SrMg2Sb2(0001) (P-3m1) covered by RuAl2(001) (Fddd) by r²SCAN+rVV10 with HSE06 band edges → valence band offset (RuAl2 relative to SrMg2Sb2) 1.27 eV, conduction band offset (RuAl2 relative to SrMg2Sb2) 0.57 eV
Fe2MoO6 (#60) by r²SCAN+U → computed bandgap 2.52 eV
Cu3Si (#59) by r2SCAN → magnetic moment per atom 0.00 μ_B/atom
C6H10CuN2O6S (#2) by HSE06 → computed Eg^dir 3.65 eV
BaSrCaAu2 (C2/m) by r2SCAN → R(450 nm) 60 %, R(550 nm) 67 %, R(633 nm) 68 %, R(650 nm) 68 %
Cu5Zn4In (#123), -1.6% uniaxial strain along [110] by PBEsol → electronic density of states near the Fermi level (within about 0.2 eV) 0.226 states/eV per atom, E_strained − E_unstrained 1.316 meV atom⁻¹, stress along the uniaxial loading direction (positive for tension) -2.222 GPa
InGeTe3 (P-31m), Br on Te's site, in the growth that favours it most by r²SCAN+rVV10 with HSE06 band edges (remark: further charges may be stable) → defect formation energy E^f for a mid-gap Fermi level 0.35 eV
ZnZrNb2O8 (#3), H interstitial (H_{i}) by r²SCAN with HSE06 band edges → unpaired-electron count n_unp at a net charge of +1 0.00, unpaired-electron count n_unp at a net charge of 0 1, unpaired-electron count n_unp at a net charge of -1 0.00